First-principles data

## WNbSi$_{4}$ (C2/m, no. 12)
DFT (r2SCAN) results
mean imaginary part of the interband dielectric function from 800 to 2500 nm: 14

## Ru$_{4}$ZrMg (F$\bar{4}$3m, no. 216), +3% equibiaxial strain in (001)
hybrid DFT (HSE06) results
calculated bandgap energy: 0.00 eV

## ZrAc$_{2}$Cs$_{2}$Se$_{6}$ (C2/m, no. 12)
r²SCAN+rVV10 results
E above hull: 68 meV per atom
cohesive energy per atom: 4.77 eV atom⁻¹
mass density: 5.16 g/cm^3
formation energy with SOC: -1.916 eV atom⁻¹

## WV(011) (Cmmm, no. 65)
DFT (r2SCAN) results
work function: 3.97 eV

## Mg$_{2}$CaLi$_{2}$Si$_{2}$ (R$\bar{3}$m, no. 166)
DFT (r2SCAN) results
silicon 3p occupation number per atom: 4.4
band center ε_3p − E$_{VBM}$ of occupied Si states: -2.08 eV

## V$_{4}$C$_{2}$As$_{3}$P (Pm, no. 6)
rVV10 results
bulk modulus: 65 GPa

## RhMg$_{3}$Sr (Pm$\bar{3}$m, no. 221)
DFT (r2SCAN) results
Sr 4d partial density of states at the Fermi level per eV per Sr atom: 1.00
Rh 4d partial density of states at the Fermi level per eV per Rh atom: 0.25

## VCs$_{3}$O$_{2}$S$_{2}$ (Imm2, no. 44)
r²SCAN+rVV10 results
cell volume per atom: 30.6 A^3/atom

## Zr$_{7}$Sr$_{2}$O$_{16}$ (R$\bar{3}$, no. 148), temp. 300 K
DFT (r2SCAN) results
a-axis phonon thermal conductivity κ$_{ph}$: 5.7 W/m·K
phonon thermal conductivity along b: 5.7 W/m·K
c-axis lattice thermal conductivity: 6.7 W/m·K

## NiPtFe (P$\bar{6}$m2, no. 187)
DFT-PBEsol results
cell volume per atom: 12.5 A^3/atom

## ZnCd$_{2}$S$_{3}$ (Imm2, no. 44)
DFT (r2SCAN) results
ratio of bulk modulus to shear modulus: 3.03
P-wave velocity V$_{P}$: 4.54 km s⁻¹
transverse elastic wave velocity v$_{t}$: 2.17 km s⁻¹
average acoustic velocity: 2.44 km s⁻¹
θ$_{D}$: 255 K
glass limit of κ$_{lat}$: 0.61 W/m·K

## HfInCuS$_{4}$ (Imma, no. 74), Nb on the Hf site ($\mathrm{Nb_{Hf}}$), growth conditions most conducive to defect formation
r²SCAN with HSE06 band edges results
formation energy (E$_{F}$ = E$_{g}$/2): 0.42 eV

## Bi$_{2}$YbO$_{4}$I (P4/mmm, no. 123), neutral Yb vacancy ($\mathrm{V_{Yb}}$), 32-atom supercell, referenced to the pure elements
hybrid DFT (HSE06) results
remark: doubtful: it includes the strain energy of another functional's geometry
defect formation enthalpy ΔH$_{f}$: 11.89 eV

## AgY$_{4}$S$_{2}$ (Cmcm, no. 63)
DFT (r2SCAN) results
DOS at the Fermi level: 0.47 per eV per atom

## Al$_{2}$CS (P$\bar{4}$m2, no. 115)
PBE0 results
calculated bandgap energy: 1.90 eV

## hexagonal NiAs(10$\bar{1}$0)/cubic CoSi(110) stack
r²SCAN+rVV10 results
work of separation: 2.09 J/m^2
shortest interatomic distance across the interface: 2.23 Å
contact potential: 0.01 eV

## HfPtBa$_{2}$O$_{6}$ (Fm$\bar{3}$m, no. 225), p-type conduction
r²SCAN with spin–orbit coupling results
maximum PF/τ at room temperature: 16 ×10¹⁰ W/(m K² s)
maximum PF/τ at 600 K: 29 ×10¹⁰ W/(m K² s)
maximum PF/τ at 900 K: 33 ×10¹⁰ W/(m K² s)

## Cr2Ti7O17 (P-1)
r²SCAN+U results
heat of formation: -3.10 eV atom⁻¹

## trigonal CaScIO6 (No. 163)
DFT (r2SCAN) results
electron effective mass for density of states calculations: 0.91 m0
effective density of states at the conduction band edge at room temperature: 2.2e+19 per cm³
splitting between the lowest and second-lowest conduction bands: 0.13 eV
valence-band hole effective mass: 6.9 m0
hole density-of-states effective mass: 12 m0
effective valence band density of states (300 K): 1.1e+21 per cm³

## marcasite-type OsTe$_{2}$, Os vacancy ($\mathrm{V_{Os}}$)
r²SCAN with HSE06 band edges results
remark: further charges may be stable
unpaired-electron count n$_{unp}$ at a net charge of 0: 0.00
unpaired-electron count n$_{unp}$ at a net charge of -1: 1
unpaired-electron count n$_{unp}$ at a net charge of -2: 0.00

## Zn$_{2}$Pd$_{2}$La (I4/mmm, no. 139)
DFT (r2SCAN) results
ε$_{1}$ at 633 nm: -5.4
imaginary dielectric function ε$_{2}$(633 nm): 10

## francisite-type BiCu$_{3}$O$_{8}$Se$_{2}$Br
r²SCAN with spin–orbit coupling results
local orbital moment on Br for spin quantisation along the c axis: 0.004 μ_B
orbital moment μ$_{L}$ of Br for b-axis magnetisation: 0.003 μ_B

## cubic CaKCl$_{3}$
hybrid DFT (HSE06) results
calculated bandgap energy: 6.14 eV

## stibiocolumbite (NbSbO$_{4}$), Nb antisite on the Sb site ($\mathrm{Nb_{Sb}}$)
r²SCAN with HSE06 band edges results
remark: further charges may be stable
unpaired-electron count n$_{unp}$ at a net charge of +2: 0.00
unpaired-electron count n$_{unp}$ at a net charge of +1: 1
unpaired-electron count n$_{unp}$ at a net charge of 0: 2

## Li3As (P63/mmc)
r²SCAN with spin–orbit coupling results
hole-band spin splitting: 0.00 meV
linear spin-splitting coefficient for holes: 0.00 eV Å
energy separation of the spin-split conduction bands: 0.00 meV
spin-splitting coefficient α$_{CB}$: 0.00 eV Å

## trigonal Sc$_{2}$C(0001) contact on cubic BAs(110), fit 3
r²SCAN+rVV10 with HSE06 band edges results
remark: this method failed a lab check: a barrier's change between two metals on one substrate
n-type SBH: 1.67 eV
p-type SBH: 0.0861 eV

## Fe$_{12}$LaB$_{6}$(02$\bar{2}$1) (R$\bar{3}$m, no. 166), terminated by 2 Fe over Fe$_{2}$B and, on the other side, terminated by La over 2 Fe
DFT (r2SCAN) results
mean surface energy γ: 2.19 J/m^2
average tensile surface stress (τ$_{11}$ + τ$_{22}$)/2: 2.3 N/m

## CaAgSb (P-62m)
DFT (r2SCAN) results
imaginary part of the interband dielectric function at 0.5 eV: 0.69
imaginary part of the interband dielectric function at 0.75 eV: 1.2
imaginary part of the interband dielectric function at 1 eV: 1.9
imaginary part of the interband dielectric function at 1.25 eV: 2.3
imaginary part of the interband dielectric function at 1.5 eV: 6.6
imaginary part of the interband dielectric function at 2 eV: 11

## AlGa$_{3}$P$_{4}$ (I$\bar{4}$2m, no. 121), Ga vacancy ($\mathrm{V_{Ga}}$), crystallographic site 4d, (x, y, z) = (0, 0.5, 0.25)
hybrid DFT (HSE06) results
remark: further charges may be stable
ε(+1/+3) − E$_{v}$: 0.52 eV
E$_{c}$ − ε(+1/+3): 1.77 eV
ε(-2/+1) − E$_{v}$: 1.13 eV
E$_{c}$ − ε(-2/+1): 1.16 eV
ε(-3/-2) − E$_{v}$: 1.48 eV
E$_{c}$ − ε(-3/-2): 0.81 eV

## KVN2 (Cmce), (010) surface
HSE06, as a correction to r²SCAN+rVV10 results
surface HSE06 ionisation potential (IP): 3.68 eV
electron affinity χ of the lowest-energy surface calculated with HSE06: 1.54 eV

## CuAg$_{2}$P$_{4}$O$_{12}$ (C2/c, no. 15)
DFT (r2SCAN) results
rigidity modulus: 22.9 GPa
modulus of elasticity: 59.1 GPa
Poisson's ratio (μ): 0.29
mass density: 4.06 g/cm^3
bulk modulus under hydrostatic loading: 41.2 GPa
Ranganathan–Ostoja-Starzewski anisotropy index: 2.3

## Na3Ca2RuO6 (C2/m)
DFT (r2SCAN) results
net spin moment: 0.00 μB per atom